Simulation summary

| Compound | Symmetry | System | Functional | Remark | Result |
|---|---|---|---|---|---|
| Ca4MgS5 | Immm | holes | HSE06 with spin–orbit coupling | - | thermopower S with 1e+18 carriers/cm³ at 900 K 697 μV/K; thermopower S with 1e+19 carriers/cm³ at 900 K 499 μV/K; thermopower S with 1e+20 carriers/cm³ at 900 K 305 μV/K; thermopower S with 1e+21 carriers/cm³ at 900 K 133 μV/K |
| Fr1 Mn1 Sb1 | P4/nmm | Si at the Sb position, 1 of 8 replaced | r2SCAN | - | a 4.749 Å; cell length c 9.434 Å; ⟨dNN⟩ (dopant site, 4-fold coordination) 2.553 Å; volume change per atom -1.211 % |
| Sr3PdCu | P21/m | - | r2SCAN | metallic, and in good metals electrons carry most of the heat | B/G 1.87; longitudinal elastic wave velocity (vl) 3.07 km/s; transverse acoustic velocity 1.72 km/s; average speed of sound 1.91 km/s; θD 177 K; κ_min 0.35 W/m-K |
| Pb1 S3 Zr1 | Pnma | (100) face | r2SCAN+rVV10 | - | surface energy γ 0.7 J m⁻² |
| Au5 Zr1 | P-62m | - | r2SCAN | - | N(EF) with SOC 0.61 per eV per atom |
| Cu8 Ge1 O16 Si3 | C222 | - | r2SCAN+U | - | shear modulus 63 GPa; Young's modulus E 160 GPa |
| Ag2 Li1 Na1 S4 Sr2 | Cm | - | optB88-vdW | - | hole effective mass mh* harmonically averaged over directions 0.574 m0 |
| LuKO2 | R-3m | - | MS2 | doubtful: it includes the strain energy of another functional's geometry | formation energy per atom -2.6 eV per atom |